r2SCAN+rVV10 gives CaO6Te2Zn in C2/c an average net Bader charge per Ca atom of 1.66 e, an average net Bader charge per Zn atom of 1.34 e, an average net Bader charge per Te atom of 2.31 e and an average net Bader charge per O atom of -1.27 e.
r2SCAN meta-GGA gives BaCdHP in R-3m a 5p orbital population per Ba atom (occupied states) of 6.0, a centroid of the occupied Ba 5p PDOS (E_VBM = 0) of -13.00 eV, a 4d orbital population per Cd atom (occupied states) of 10, a centroid of the occupied Cd 4d PDOS (E_VBM = 0) of -8.39 eV, a 3p orbital population per P atom (occupied states) of 4.8 and a centroid of the occupied P 3p PDOS (E_VBM = 0) of -1.52 eV.
r2SCAN meta-GGA predicts that GdO6Ra2Sb in Fm-3m has a magnitude of the spin contribution to the gadolinium magnetic moment in the presence of SOC of 6.81 μB and a total spin moment (SOC included) of 6.97 μB per formula unit.
r2SCAN meta-GGA predicts that Mg3Au2Ga3 in Cmcm has an E_f of -0.36 eV/atom.
r2SCAN with HSE06 band edges predicts that Ge on B's site in CaGe(BO3)2 in R-3 has a ZPL energy for hole capture by the -1 charge state of 4.66 eV, a relaxation energy E_rel (hole capture, initial charge -1) of 1.57 eV, an average vibrational quantum for hole capture by a center of charge -1 of 65 meV, a classical barrier for nonradiative hole capture in charge state -1 of 1.52 eV, an Eem (radiative h⁺ capture, initial charge -1) of 3.09 eV and an emission linewidth at 300 K for hole capture by the -1 charge state of 0.82 eV.
r2SCAN meta-GGA gives Ac2FeN3 in Immm an energy above the convex hull of 33 meV/atom, a cohesive energy Ec of 5.37 eV/atom, a mass density of 9.30 g/cc and a formation energy with SOC of -1.024 eV/atom.
r2SCAN meta-GGA predicts that La2PdZn5 in Cmcm (remark: metallic, and in good metals electrons carry most of the heat) has a K/G of 3.31, a speed of sound (longitudinal) of 3.79 km s⁻¹, a transverse sound velocity of 1.76 km s⁻¹, an average sound speed v_avg of 1.98 km s⁻¹, a θ_Debye of 216 K and a minimum lattice thermal conductivity of 0.55 W m⁻¹ K⁻¹.
r2SCAN meta-GGA predicts that Zn4AuCu in P4/mmm has a mass density of 10.30 g/cc, a mean distance to the closest neighbouring atom of 2.618 Å, a lattice parameter a of 3.147 Å, a lattice parameter c of 8.495 Å and a mean Zn-site bond distance (CN = 12) of 2.755 Å.
r2SCAN+rVV10 shifted to the HSE06 gap predicts that BrLa3Te4 in Pnma has a long-wavelength refractive index of 3.02, an optical permittivity ε_opt of 9.10, a refractive index n (λ = 589 nm) of 3.35, a birefringence in the long-wavelength limit of 0.052, a birefringence at 589 nm of 0.068 and a threshold energy for direct absorption of 1 per micrometer of 1.27 eV.
mBEEF gives SiZr2 in I4/mcm ((001) in-plane biaxial strain of -1.6%) a mean density of states in a window of roughly ±0.2 eV centred on EF of 0.509 states/eV per atom, a ΔE vs. the undeformed cell of 8.646 meV/atom and a mean in-plane stress (negative in compression) of -4.293 GPa.
r2SCAN+rVV10 predicts that As5GeLa8 in I-4 has a 5d orbital population per La atom (occupied states) of 2.1, a 4f orbital population per La atom (occupied states) of 0.2, a band center ε_4f − EF of occupied La states of -1.84 eV, a 4s orbital population per Ge atom (occupied states) of 1.3, a band center ε_4s − EF of occupied Ge states of -7.86 eV and a 4p orbital population per Ge atom (occupied states) of 2.9.
HSE06 hybrid DFT predicts that a neutral Te-on-Cu antisite in LaCu2BiO2Te2 in P4mm (32-atom cell, from the pure elements) (remark: doubtful: it includes the strain energy of another functional's geometry) has a formation energy of 2.49 eV.
r2SCAN meta-GGA gives Ge2Pb in Imm2 a minimum optical phonon frequency ω_min at the Γ point (imaginary modes negative) of 36.74 cm^-1.
r2SCAN meta-GGA gives Fe4Si4Ti3 in Immm a cell volume per atom of 13.3 Å³/atom.
r2SCAN meta-GGA gives Al5Mo in R-3c a L* (CIELAB colour) of 78, a color coordinate a* of 1, a CIE 1976 b* coordinate of 1 and a chroma in the CIE L*a*b* colour space of 1.
r2SCAN meta-GGA predicts that La(TeO3)Cl in Pnma has a principal component of the electric field gradient at the lanthanum site of -12.1 ×10²¹ V/m², a quadrupole asymmetry parameter for lanthanum of 0.53, a La quadrupolar coupling magnitude of 60.1 MHz, a maximum lanthanum nuclear quadrupole resonance (NQR) frequency of 12.5 MHz, a principal component of the electric field gradient at the tellurium site of -46.0 ×10²¹ V/m² and a quadrupole asymmetry parameter for tellurium of 0.26.
r2SCAN+rVV10 gives CH7F5N6O2S in P-1 a 45 component of the elastic stiffness tensor in Voigt notation of 3.4 GPa, a 46 component of the elastic stiffness tensor in Voigt notation of -0.5 GPa and a 56 component of the elastic stiffness tensor in Voigt notation of -2.4 GPa.
r2SCAN meta-GGA predicts that ScHfZr2P4 in P2/m has a shear modulus of 81.3 GPa, a modulus of elasticity of 203 GPa, a Poisson's ratio σ of 0.25, a mass density of 5.99 g/cc, a hydrostatic bulk modulus of 134 GPa and a universal elastic anisotropy index of 1.1.
r2SCAN meta-GGA gives AcK2O4Tl in P2/m an electron density-of-states effective mass of 0.36 mₑ, a CB effective density of states at 300 K of 5.3e+18 per cm³, a gap to the next-higher conduction band of 3.49 eV, a hole effective mass mp* of 2.6 mₑ, a DOS effective mass m*_DOS (holes) of 2.6 mₑ and a VB effective density of states at 300 K of 1e+20 per cm³.
r2SCAN with HSE06 band edges predicts that a missing Sr atom in CrN3Sr2 in P-1 (Wyckoff position 2i (0.34, 0.56, 0.3), at the chemical potential limit that most favours the defect) (remark: further charges may be stable) has a formation energy in the -2 charge state with the Fermi level at the valence band maximum of 3.93 eV.
r2SCAN+U predicts that Br8NpPb2Tl in P2/m has a μ_Np of 3.78 μB.
GW (G₀W₀@HSE06) predicts that InAlN2 in R3m (+1.6% biaxial strain in the (10-10) plane) has a calculated band gap of 2.04 eV. Experiment gives Al0.5In0.5N (alloy, wurtzite, P63mc) an optical gap of 2.56 eV (film, sputtered on sapphire, degenerate n-type 10^20-10^21 cm-3, Burstein-Moss shifted).
HSE06 hybrid DFT predicts that N4P3Sb in Cm (remark: doubtful: the gap is so narrow that the bands may be crossed or inverted) has a calculated Eg^dir of 0.150 eV.
r2SCAN meta-GGA gives ordered ScMg0.5Zn1.5 in P-3m1 an ε″ (interband, 0.5 eV) of 83, an ε″ (interband, 0.75 eV) of 47, an ε″ (interband, 1 eV) of 31, an ε″ (interband, 1.25 eV) of 22, an ε″ (interband, 1.5 eV) of 16 and an ε″ (interband, 2 eV) of 15.
r2SCAN+rVV10 gives AgAlHg2Te4 in I-42m an energy above the convex hull of 2 meV/atom, a cohesive energy Ec of 2.58 eV/atom, a mass density of 6.70 g/cc and a formation energy with SOC of -0.281 eV/atom.
DFT (PBEsol) gives Li2RbSeTeTl in Pm (4/4 superlattice) a calculated band gap of 1.41 eV.
r2SCAN meta-GGA gives Au4Ba3La in Pm a principal component of the electric field gradient at the lanthanum site of 7.35 ×10²¹ V/m², a quadrupole asymmetry parameter for lanthanum of 0.24, a La quadrupolar coupling magnitude of 36.6 MHz and a maximum lanthanum nuclear quadrupole resonance (NQR) frequency of 7.80 MHz.
r2SCAN+rVV10 gives S2TeZr in P2_1/m (at a temperature of 300 K) a lattice thermal conductivity (kL) of 6.4 W m⁻¹ K⁻¹, an isotopically pure lattice thermal conductivity of 6.6 W m⁻¹ K⁻¹, a lattice thermal conductivity at a crystallite size of 100 nm of 4.0 W m⁻¹ K⁻¹, a thermal diffusivity α (lattice only) of 4.0 mm²/s, a constant-volume volumetric heat capacity ρc_v of 1.63 MJ/(m³ K) and an anharmonic phonon line width in % of frequency (heat-capacity-weighted average) of 1.5.
HSE06+SOC gives the interface of GaN with In0.25Al0.125Ga0.625N grown on GaN(10−10) an Ec(second layer) - Ec(first layer) of -0.482 eV, a calculated energy gap of the first layer of 3.22 eV and a calculated energy gap of the second layer of 2.54 eV.
HSE06 hybrid DFT gives S25V13 in P-3 a calculated band gap of 0.86 eV.
r2SCAN+rVV10 with HSE06 band edges gives Eu on Cd's site in Cd4Te3Se in R3m (site 3a at 0 0 0.74, in the growth that favours it most) (remark: further charges may be stable) a formation energy in the 0 charge state with the Fermi level at the valence band maximum of 1.59 eV and a formation energy in the -1 charge state with the Fermi level at the valence band maximum of 3.77 eV.
r2SCAN meta-GGA gives PrNi2Bi2 in P4/nmm a bare conduction-electron plasma energy Ep of 3.76 eV, a lowest of the three principal unscreened plasma energies of 3.15 eV, a lowest plasmon energy of 13.83 eV, a localised surface plasmon Q factor (−ε1/ε2) for 633 nm light of 0.07, an opaque-surface solar absorptance α_sol of 44 % and a luminous transmittance of a 10 nm thick film of 28 %.